{"compound": "ordered Cd0.8Zn0.2Te", "space_group": "R3m", "system": "element: Te", "method": "r2SCAN+rVV10, harmonic, at constant volume", "harmonic phonon specific heat Cph at 298 K using the r2SCAN functional [J/(mol K)]": 48.6}
{"compound": "SrLaPt", "space_group": "P4/mmm", "method": "DFT (r2SCAN)", "formation energy relative to the convex hull [meV per atom]": 14, "energy of cohesion [eV/atom]": 4.65, "density of states at the Fermi level [per eV per atom]": 0.69, "bare linear specific-heat coefficient γb [mJ/(mol K²)]": 4.86, "ρ_calc [g/cm^3]": 6.54, "SOC-corrected formation energy [eV/atom]": -0.808}
{"compound": "VRh4CuGa2", "space_group": "P4/mmm", "method": "DFT (r2SCAN)", "formation energy relative to the convex hull [meV per atom]": 0.0, "energy of cohesion [eV/atom]": 5.06, "density of states at the Fermi level [per eV per atom]": 0.37, "bare linear specific-heat coefficient γb [mJ/(mol K²)]": 6.96, "ρ_calc [g/cm^3]": 10.38}
{"compound": "Bi3MnSe6", "space_group": "P21/m", "method": "r2SCAN+rVV10", "formation energy relative to the convex hull [meV per atom]": 64, "energy of cohesion [eV/atom]": 3.19, "density of states at the Fermi level [per eV per atom]": 0.33, "bare linear specific-heat coefficient γb [mJ/(mol K²)]": 7.7, "ρ_calc [g/cm^3]": 7.03, "SOC-corrected formation energy [eV/atom]": -0.387}
{"compound": "YNi2Al", "space_group": "P63/mmc", "method": "DFT (r2SCAN)", "formation energy relative to the convex hull [meV per atom]": 5, "energy of cohesion [eV/atom]": 4.81, "density of states at the Fermi level [per eV per atom]": 0.52, "bare linear specific-heat coefficient γb [mJ/(mol K²)]": 4.88, "ρ_calc [g/cm^3]": 5.86}
{"compound": "TaTi2N3", "space_group": "P63mc", "method": "PBEsol+DMFT", "electronic specific heat coefficient Cel/T [mJ/(mol K²)]": 4.242}
{"compound": "chalcopyrite silver thiogallate (AgGaS2)", "method": "DFT (r2SCAN)", "bulk modulus B at 300 K [GPa]": 66, "heat capacity at constant pressure (T = 300 K) [J/(mol K)]": 91.6, "specific heat (300 K) [J/(g K)]": 0.378, "experiment": "bulk modulus = 67 GPa (chalcopyrite), heat capacity = 97.6 J/(mol K) (292 K)"}
{"compound": "Mg2GaSbO6", "space_group": "R3", "method": "DFT (r2SCAN)", "CV at 50 K [J/(mol K)]": 13, "CV at 100 K [J/(mol K)]": 54, "CV at 200 K [J/(mol K)]": 136, "CV at 298 K [J/(mol K)]": 182, "CV at 600 K [J/(mol K)]": 229, "CV at 1000 K [J/(mol K)]": 242}
{"compound": "cobalt aluminide (CoAl)", "space_group": "P4/mmm", "method": "PBEsol+DMFT", "electronic specific heat coefficient Cel/T [mJ/(mol K²)]": 2.126}
{"compound": "Zr3SnO8", "space_group": "P-43m", "method": "r2SCAN, harmonic", "ratio of the frequencies just above and just below the lowest phonon gap in r2SCAN (1 for a gapless spectrum)": 1.01, "phonon zero-point energy computed with the r2SCAN functional [meV per atom]": 69.0, "entropy of lattice vibrations at 298 K at the r2SCAN level [J/(mol K)]": 220}
{"compound": "MgY2HfO6", "space_group": "R-3", "method": "PET-OMAD-S (machine-learned potential)", "lowest zone-center optical phonon frequency (negative if imaginary) [cm^-1]": 153.2, "direction-averaged CLTE at 300 K [10⁻⁶/K]": 2.530, "Grüneisen parameter at 300 K": 0.327, "Cp at 300 K [J/(mol K)]": 197.2, "S(298.15 K) [J/(mol K)]": 199.1}
{"compound": "Y4CoIn", "space_group": "F-43m", "method": "DFT (r2SCAN)", "formation energy relative to the convex hull [meV per atom]": 40, "energy of cohesion [eV/atom]": 4.21, "density of states at the Fermi level [per eV per atom]": 0.49, "bare linear specific-heat coefficient γb [mJ/(mol K²)]": 6.90, "ρ_calc [g/cm^3]": 5.62}
{"compound": "CrFeNi3", "space_group": "C2/m", "method": "DFT (r2SCAN)", "formation energy relative to the convex hull [meV per atom]": 125, "energy of cohesion [eV/atom]": 4.40, "density of states at the Fermi level [per eV per atom]": 0.84, "bare linear specific-heat coefficient γb [mJ/(mol K²)]": 9.90, "ρ_calc [g/cm^3]": 8.32}
{"compound": "MgVO3", "space_group": "Cmcm", "method": "a learned potential, harmonic, on a structure that the potential relaxed and DFT didn't", "edge ratio ν_high/ν_low of the lowest-lying vibrational band gap predicted by an ML potential (1 for a gapless spectrum)": 1.31, "ZPE (MLIP) [meV per atom]": 77.8, "harmonic lattice entropy at 298 K from ML force field phonons [J/(mol K)]": 82.5}
{"compound": "ZnTaO3F", "space_group": "P-1", "method": "DFT (r2SCAN)", "CV at 50 K [J/(mol K)]": 23.4, "CV at 100 K [J/(mol K)]": 55.2, "CV at 200 K [J/(mol K)]": 96.0, "CV at 298 K [J/(mol K)]": 116.4, "CV at 600 K [J/(mol K)]": 138.6, "CV at 1000 K [J/(mol K)]": 145.2}
{"compound": "zircon-type erbium orthovanadate (ErVO4)", "method": "DFT (r2SCAN)", "CV at 50 K [J/(mol K)]": 18.6, "CV at 100 K [J/(mol K)]": 51.0, "CV at 200 K [J/(mol K)]": 90.6, "CV at 298 K [J/(mol K)]": 110.4, "CV at 600 K [J/(mol K)]": 135.6, "CV at 1000 K [J/(mol K)]": 144.0}
{"compound": "BaPd2P", "space_group": "I41/amd", "method": "r2SCAN+rVV10", "formation energy relative to the convex hull [meV per atom]": 114, "energy of cohesion [eV/atom]": 4.49, "density of states at the Fermi level [per eV per atom]": 0.30, "bare linear specific-heat coefficient γb [mJ/(mol K²)]": 2.80, "ρ_calc [g/cm^3]": 6.21}
{"compound": "BiIn2SbTe4", "space_group": "P2/m", "method": "r2SCAN+rVV10", "formation energy relative to the convex hull [meV per atom]": 84, "energy of cohesion [eV/atom]": 2.82, "density of states at the Fermi level [per eV per atom]": 0.04, "bare linear specific-heat coefficient γb [mJ/(mol K²)]": 0.64, "ρ_calc [g/cm^3]": 6.93, "SOC-corrected formation energy [eV/atom]": -0.230}
{"compound": "CrP2Se6", "space_group": "R3", "method": "r2SCAN+rVV10", "CV at 50 K [J/(mol K)]": 76.5, "CV at 100 K [J/(mol K)]": 136.8, "CV at 200 K [J/(mol K)]": 187.2, "CV at 298 K [J/(mol K)]": 204.3, "CV at 600 K [J/(mol K)]": 218.7, "CV at 1000 K [J/(mol K)]": 222.3}
{"compound": "LuPd4In", "space_group": "F-43m", "method": "PBEsol+DMFT", "electronic specific heat coefficient Cel/T [mJ/(mol K²)]": 4.992}
{"compound": "Zn5Al2", "space_group": "P4/mbm", "method": "DFT (r2SCAN)", "formation energy relative to the convex hull [meV per atom]": 83, "energy of cohesion [eV/atom]": 1.99, "density of states at the Fermi level [per eV per atom]": 0.32, "bare linear specific-heat coefficient γb [mJ/(mol K²)]": 5.25, "ρ_calc [g/cm^3]": 5.70}
{"compound": "diindium pentatelluride (In2Te5)", "space_group": "I4/m", "method": "DFT (PBEsol)", "direction-averaged CLTE at 300 K [10⁻⁶/K]": 11.44, "linear thermal expansion coefficient perpendicular to the c axis at 300 K [10⁻⁶/K]": 9.687, "linear expansion coefficient α∥c at 300 K [10⁻⁶/K]": 14.95, "Grüneisen parameter at 300 K": 0.547, "Cp at 300 K [J/(mol K)]": 171.71, "S(298.15 K) [J/(mol K)]": 336.91}
{"compound": "Mg2FeB6", "space_group": "Pbam", "method": "DFT (r2SCAN)", "formation energy relative to the convex hull [meV per atom]": 1, "energy of cohesion [eV/atom]": 5.23, "density of states at the Fermi level [per eV per atom]": 0.20, "bare linear specific-heat coefficient γb [mJ/(mol K²)]": 4.14, "ρ_calc [g/cm^3]": 3.57}
{"compound": "Na2ZrSe3", "space_group": "C2/m", "method": "DFT (r2SCAN)", "phonon entropy at 50 K [J/(mol K)]": 25.8, "phonon entropy at 100 K [J/(mol K)]": 81.6, "phonon entropy at 200 K [J/(mol K)]": 167.4, "phonon entropy at 298 K [J/(mol K)]": 223.8, "phonon entropy at 600 K [J/(mol K)]": 325.8, "phonon entropy at 1000 K [J/(mol K)]": 402.0}
{"compound": "Rh7Pt4Ga", "space_group": "P-1", "method": "DFT (r2SCAN)", "formation energy relative to the convex hull [meV per atom]": 26, "energy of cohesion [eV/atom]": 5.45, "density of states at the Fermi level [per eV per atom]": 1.22, "bare linear specific-heat coefficient γb [mJ/(mol K²)]": 34.6, "ρ_calc [g/cm^3]": 15.25, "SOC-corrected formation energy [eV/atom]": -0.143}
{"compound": "Pt5TiGe3", "space_group": "Amm2", "method": "PBEsol+DMFT", "electronic specific heat coefficient Cel/T [mJ/(mol K²)]": 11.295}
{"compound": "TiNbGeC", "space_group": "P-6m2", "method": "DFT (r2SCAN)", "formation energy relative to the convex hull [meV per atom]": 31, "energy of cohesion [eV/atom]": 6.39, "density of states at the Fermi level [per eV per atom]": 0.62, "bare linear specific-heat coefficient γb [mJ/(mol K²)]": 5.80, "ρ_calc [g/cm^3]": 6.79}
{"compound": "SrCaPt8B2", "space_group": "P6/mmm", "method": "DFT (r2SCAN)", "formation energy relative to the convex hull [meV per atom]": 0.0, "energy of cohesion [eV/atom]": 5.87, "density of states at the Fermi level [per eV per atom]": 0.44, "bare linear specific-heat coefficient γb [mJ/(mol K²)]": 12.5, "ρ_calc [g/cm^3]": 14.39, "SOC-corrected formation energy [eV/atom]": -0.699}
{"compound": "SrAu10Zn2", "space_group": "Fmmm", "method": "r2SCAN, harmonic", "ratio of the frequencies just above and just below the lowest phonon gap in r2SCAN (1 for a gapless spectrum)": 1, "phonon zero-point energy computed with the r2SCAN functional [meV per atom]": 16.4, "entropy of lattice vibrations at 298 K at the r2SCAN level [J/(mol K)]": 654}
{"compound": "TiMnRuAl", "space_group": "F-43m", "method": "DFT (r2SCAN)", "formation energy relative to the convex hull [meV per atom]": 16, "energy of cohesion [eV/atom]": 5.03, "density of states at the Fermi level [per eV per atom]": 0.48, "bare linear specific-heat coefficient γb [mJ/(mol K²)]": 4.52, "ρ_calc [g/cm^3]": 6.86}
{"compound": "Y2As", "space_group": "Pnma", "method": "r2SCAN+rVV10", "formation energy relative to the convex hull [meV per atom]": 83, "energy of cohesion [eV/atom]": 5.05, "density of states at the Fermi level [per eV per atom]": 0.56, "bare linear specific-heat coefficient γb [mJ/(mol K²)]": 3.96, "ρ_calc [g/cm^3]": 5.41}
{"compound": "CoNi2Pt3", "space_group": "Cmmm", "method": "DFT (r2SCAN)", "formation energy relative to the convex hull [meV per atom]": 5, "energy of cohesion [eV/atom]": 5.31, "density of states at the Fermi level [per eV per atom]": 0.94, "bare linear specific-heat coefficient γb [mJ/(mol K²)]": 13.32, "ρ_calc [g/cm^3]": 15.98, "SOC-corrected formation energy [eV/atom]": -0.126}